When hcp Fe (P63/mmc) is calculated with MEAM (force field), the conventional cell volume (2 atoms) is 23.52 Å³.

When SrCrGe2O7 (Cmcm) is calculated with PBE+U, the cell volume (Z = 4) is 634.5 Å³.

When Ga3BIn (Pm-3m) is calculated with MACE-MPA-0 (machine-learned potential), the unit-cell volume is 90.39 Å³, the number of formula units Z is 1 and the volume per atom is 18.08 Å³.

We ran r2SCAN+rVV10 on BiRh2Te3 (P-3m1) and found that its cell volume is 293.5 Å³ and its number of formula units Z is 2.

When Zr4In (I4/m) is calculated with r2SCAN-L, the unit-cell volume is 228.5 Å³, the number of atoms in the cell is 10 and the volume per atom is 22.85 Å³.

We ran PET-OMat-S (machine-learned potential) on MnP-type PtGe (Pnma) and found that its unit-cell volume (Z = 4) is 134.7 Å³ and its volume per atom is 16.83 Å³.

When HfFe5 (F-43m) is calculated with PET-OMat-S (machine-learned potential), the cell volume V (24 atoms) is 309.9 Å³.

We ran PBEsol on ScP (P63/mmc) and found that its unit cell volume (Z = 4) is 147.5 Å³.